1. PbGa2O5 (010) in Cmcm, #63: r²SCAN E_surf 0.87 J m⁻²
2. Hf5Si3B in P63/mcm, (10-10) surface: r²SCAN E_surf 1.93 J m⁻²
3. Li2Te in P63/mmc, (11-23) surface: r²SCAN+rVV10 E_surf 0.33 J m⁻²
4. ZrNi2Ge3 (001) in I4/mmm, #139, t_film = 11.9 Å: GGA-PBEsol E_surf 1.33 J m⁻²
5. AlB2-type TaB2 (11-22): r²SCAN E_surf 1.71 J m⁻²
6. MnFe4CoRh2 (114) in P4/nmm, #129: r²SCAN E_surf 2.31 J m⁻²
7. Sc2ZrO (100) in Cmmm, #65, t_film = 4.8 Å: r²SCAN+D3(BJ)-ATM E_surf 1.45 J m⁻²
8. Mg2CdS3 (110) in Cmc21, #36: r²SCAN+rVV10 E_surf 0.65 J m⁻²
9. HoGaO3 (100) in Ia-3, #206: r²SCAN E_surf 1.43 J m⁻²
10. Ca2Cu3Zn14 in R-3m, (10-14) surface: r²SCAN E_surf 1.23 J m⁻²
11. TaReB in Pmma, (101) surface: r²SCAN E_surf 3.70 J m⁻²
12. Sc3Ir4Al (010) in Pmmm, #47: r²SCAN E_surf 2.15 J m⁻²
13. ordered Hg0.8Cd0.2Te (11-20) in P3m1, #156, outermost layer Hg4CdTe5, subsurface Hg4CdTe5: r²SCAN+rVV10 E_surf 0.25 J m⁻²
14. Ni3P-type Ta3Ge (110), outermost layer Ta, subsurface Ta, Ta and Ge: r²SCAN E_surf 2.20 J m⁻²
15. Sc3Hf2N4 in C2/m, (001) surface, 13.4 Å film: r²SCAN+SOC (remark: doubtful: it includes the strain energy of another functional's geometry) E_surf 2.13 J m⁻²
16. Cd2MnO4 (130) in Pbam, #55: r²SCAN+U E_surf 1.32 J m⁻²
17. TiCo5 (100) in Cmmm, #65, t_film = 5.2 Å: r²SCAN (remark: doubtful) E_surf 2.51 J m⁻²
18. CCTO (CaCu3Ti4O12), (100)-oriented surface: r²SCAN (remark: may be polar) E_surf 1.26 J m⁻²
19. TaCo3Ga2 (10-10) in P-3m1, #164: r²SCAN E_surf 2.31 J m⁻²
20. Ba3Hf2Se7 in I4/mmm, (110) surface: r²SCAN E_surf 0.49 J m⁻²
21. YPt3As (100) in I4mm, #107, t_film = 4.0 Å: LDA (remark: doubtful: it includes the strain energy of another functional's geometry) E_surf 1.58 J m⁻²
22. Mg3ZnGa3 in C2/m, (20-1) surface: r²SCAN E_surf 0.75 J m⁻²
23. ordered Cd0.5Zn0.5O (100) in Pna21, #33, t_film = 5.9 Å: MACE-MPA-0 (machine-learned potential) E_surf 0.67 J m⁻²
24. Ti4Mo3Co in R-3m, (01-12) surface: r²SCAN E_surf 2.38 J m⁻²